Calculations on MgTi₅ (P-6m2) with DFT-r2SCAN yield an energy above the ground-state hull of 73 meV/atom, a cohesive energy (E_coh) of 4.12 eV/atom, a total density of states (TDOS) at EF of 0.73 per eV per atom, a bare linear specific-heat coefficient γb of 10.38 mJ/(mol K²) and a ρ_calc of 4.05 g/cc.
Calculations on CdCu₂S₃SiTe (Cm) with DFT-r2SCAN yield a CV at 50 K of 62.4 J/(mol K), a CV at 100 K of 114.4 J/(mol K), a CV at 200 K of 163.2 J/(mol K), a CV at 298 K of 180.8 J/(mol K), a CV at 600 K of 194.4 J/(mol K) and a CV at 1000 K of 197.6 J/(mol K).
Calculations on AgCe₃K₄S₈ (R-3m) with r2SCAN+rVV10 yield an energy above the ground-state hull of 43 meV/atom, a cohesive energy (E_coh) of 4.53 eV/atom, a total density of states (TDOS) at EF of 0.91 per eV per atom, a bare linear specific-heat coefficient γb of 34.4 mJ/(mol K²) and a ρ_calc of 3.71 g/cc.
Calculations on In₃Ti₂ (P4/m) with DFT-r2SCAN yield an energy above the ground-state hull of 51 meV/atom, a cohesive energy (E_coh) of 3.52 eV/atom, a total density of states (TDOS) at EF of 0.53 per eV per atom, a bare linear specific-heat coefficient γb of 6.25 mJ/(mol K²) and a ρ_calc of 7.36 g/cc.
Calculations on amorphous SiO₂–Na₂O (67.5 mol% SiO₂, 32.5 mol% Na₂O) with r2SCAN+rVV10 (remark: a learned potential made the glass) yield a vibrational entropy at 300 K of 2.25 k_B per atom and a ZPE of 84.6 meV/atom.
With r2SCAN+rVV10, we obtain for La6BiS4 (Cmcm) an energy above the ground-state hull of 45 meV/atom, a cohesive energy (E_coh) of 5.66 eV/atom, a total density of states (TDOS) at EF of 0.67 per eV per atom, a bare linear specific-heat coefficient γb of 17.5 mJ/(mol K²), a ρ_calc of 6.26 g/cc and a heat of formation with spin-orbit effects included of -1.999 eV/atom.
Calculations on V2RhC (R-3m) with DFT-r2SCAN yield an energy above the ground-state hull of 25 meV/atom, a cohesive energy (E_coh) of 6.14 eV/atom, a total density of states (TDOS) at EF of 0.83 per eV per atom, a bare linear specific-heat coefficient γb of 7.84 mJ/(mol K²) and a ρ_calc of 7.90 g/cc.
Calculations on NiTi₂V₃ (R-3m) with PBEsol+DMFT yield a Sommerfeld coefficient of 16.422 mJ/(mol K²).
With PBEsol+DMFT, we obtain for Cr₃FeV₂ (R-3m) a Sommerfeld coefficient of 32.784 mJ/(mol K²).
Calculations on Ag₂Al₃Zn (P4/mmm) with DFT-r2SCAN yield an energy above the ground-state hull of 72 meV/atom, a cohesive energy (E_coh) of 2.96 eV/atom, a total density of states (TDOS) at EF of 0.29 per eV per atom, a bare linear specific-heat coefficient γb of 4.14 mJ/(mol K²) and a ρ_calc of 6.20 g/cc.
Calculations on amorphous W₀.₅Ta₀.₀₅Si₀.₀₈B₀.₃₇ with DFT-r2SCAN (remark: a learned potential made the glass) yield a total density of states (TDOS) at EF of 0.39 per eV per atom and a bare Sommerfeld coefficient of 1.11 ×10⁻⁴ k_B/K per atom.
Calculations on hcp Ru (P6₃/mmc) with DFT-r2SCAN yield a S at 298.15 K of 28.02 J/(mol K). When Ru (P63/mmc) is measured, the standard entropy is 28.614 J/(mol K) (hcp, 298.15 K).